When LiNbRuSi (F-43m) is calculated with GAM, the unit cell volume is 211.3 Å³, the number of formula units Z is 4 and the volume per atom is 13.21 Å³.